Simulation summary

With r2SCAN+rVV10, we obtain for ordered Zr0.5Ti0.5S3 (Pm) (evaluated at temperature T = 300 K) a cubic forces at classical thermal displacements percent of harmonic of 16, a four phonon percent of heat carrying phonons scattering of 14 and a tunnelling percent of conductivity of 3.

With DFT-r2SCAN, we obtain for Nb4AlC3 MAX phase (evaluated at temperature T = 300 K) a cubic forces at classical thermal displacements percent of harmonic of 12, a four phonon percent of heat carrying phonons scattering of 17 and a tunnelling percent of conductivity of 0.00.

Calculations on Sr2PdIrO6 (C2/m) (evaluated at temperature T = 600 K) with DFT-r2SCAN yield a cubic forces at classical thermal displacements percent of harmonic of 23, a four phonon percent of heat carrying phonons scattering of 16 and a tunnelling percent of conductivity of 12.

With DFT-r2SCAN, we obtain for TmNiSb (F-43m) (at 300 K) a cubic forces at classical thermal displacements percent of harmonic of 14, a four phonon percent of heat carrying phonons scattering of 7 and a tunnelling percent of conductivity of 1.

Calculations on NiRhF6 (R-3) (at 300 K) with r2SCAN+U yield a cubic forces at classical thermal displacements percent of harmonic of 18, a four phonon percent of heat carrying phonons scattering of 8 and a tunnelling percent of conductivity of 3.

With r2SCAN+U, we obtain for CoPdO2 delafossite (evaluated at temperature T = 600 K) a cubic forces at classical thermal displacements percent of harmonic of 17, a four phonon percent of heat carrying phonons scattering of 14 and a tunnelling percent of conductivity of 0.00.

Calculations on TaSn2 (Fddd) (at 300 K) with DFT-r2SCAN yield a cubic forces at classical thermal displacements percent of harmonic of 15, a four phonon percent of heat carrying phonons scattering of 11 and a tunnelling percent of conductivity of 9.

Calculations on Al2SbTe4 (P4/nnc) (evaluated at temperature T = 300 K) with r2SCAN+rVV10 yield a cubic forces at classical thermal displacements percent of harmonic of 19, a four phonon percent of heat carrying phonons scattering of 7 and a tunnelling percent of conductivity of 6.

With r2SCAN+rVV10, we obtain for C16H6O10Ti2 (I4_122) (evaluated at temperature T = 300 K) a cubic forces at classical thermal displacements percent of harmonic of 11.

Calculations on Ba2Ta6O15(SeO3)2 (C2/m) (evaluated at temperature T = 300 K) with DFT-r2SCAN yield a cubic forces at classical thermal displacements percent of harmonic of 14, a four phonon percent of heat carrying phonons scattering of 13 and a tunnelling percent of conductivity of 34.

With DFT-r2SCAN, we obtain for Al2GeO4F2 (Pnma) (at 300 K) a cubic forces at classical thermal displacements percent of harmonic of 13, a four phonon percent of heat carrying phonons scattering of 2 and a tunnelling percent of conductivity of 3.

Calculations on PbNi(SeO3)2 (Cmc2_1) (evaluated at temperature T = 300 K) with r2SCAN+U yield a cubic forces at classical thermal displacements percent of harmonic of 15, a four phonon percent of heat carrying phonons scattering of 20 and a tunnelling percent of conductivity of 24.

With DFT-r2SCAN, we obtain for LaPtAlO6 (P312) (evaluated at temperature T = 600 K) a cubic forces at classical thermal displacements percent of harmonic of 22, a four phonon percent of heat carrying phonons scattering of 9 and a tunnelling percent of conductivity of 15.

Calculations on ordered HfSe0.5S1.5 (P-3m1) (evaluated at temperature T = 300 K) with r2SCAN+rVV10 yield a cubic forces at classical thermal displacements percent of harmonic of 17, a four phonon percent of heat carrying phonons scattering of 7 and a tunnelling percent of conductivity of 3.

Calculations on Ca2ZnN2 (I4/mmm) (evaluated at temperature T = 300 K) with DFT-r2SCAN yield a cubic forces at classical thermal displacements percent of harmonic of 17, a four phonon percent of heat carrying phonons scattering of 6 and a tunnelling percent of conductivity of 2.

With DFT-r2SCAN, we obtain for SrNb8O14 (Pbam) (at 300 K) a cubic forces at classical thermal displacements percent of harmonic of 14, a four phonon percent of heat carrying phonons scattering of 10 and a tunnelling percent of conductivity of 15.

With r2SCAN+rVV10, we obtain for RbTaCl6 (C2/c) (evaluated at temperature T = 300 K) a cubic forces at classical thermal displacements percent of harmonic of 19, a four phonon percent of heat carrying phonons scattering of 19 and a tunnelling percent of conductivity of 30.

Calculations on Sr2Ca2Sb2O (I4/mmm) (evaluated at temperature T = 600 K) with r2SCAN+rVV10 yield a cubic forces at classical thermal displacements percent of harmonic of 22, a four phonon percent of heat carrying phonons scattering of 22 and a tunnelling percent of conductivity of 9.

With r2SCAN+rVV10, we obtain for K2SiAs2 (Ibam) (evaluated at temperature T = 300 K) a cubic forces at classical thermal displacements percent of harmonic of 21, a four phonon percent of heat carrying phonons scattering of 11 and a tunnelling percent of conductivity of 6.

With DFT-r2SCAN, we obtain for BiZn2ScO6 (R3) (evaluated at temperature T = 300 K) a cubic forces at classical thermal displacements percent of harmonic of 17, a four phonon percent of heat carrying phonons scattering of 16 and a tunnelling percent of conductivity of 11.

With DFT-r2SCAN, we obtain for BaRhIrO6 (P312) (at 300 K) a cubic forces at classical thermal displacements percent of harmonic of 16, a four phonon percent of heat carrying phonons scattering of 10 and a tunnelling percent of conductivity of 4.

Calculations on AgZnGaF6 (P-31c) (evaluated at temperature T = 300 K) with DFT-r2SCAN yield a cubic forces at classical thermal displacements percent of harmonic of 21, a four phonon percent of heat carrying phonons scattering of 17 and a tunnelling percent of conductivity of 23.

With DFT-r2SCAN, we obtain for La3CdAlS7 (P6_3) (evaluated at temperature T = 600 K) a cubic forces at classical thermal displacements percent of harmonic of 25, a four phonon percent of heat carrying phonons scattering of 11 and a tunnelling percent of conductivity of 31.

With DFT-r2SCAN, we obtain for SrPtSbO6 (P312) (evaluated at temperature T = 300 K) a cubic forces at classical thermal displacements percent of harmonic of 15, a four phonon percent of heat carrying phonons scattering of 4 and a tunnelling percent of conductivity of 3.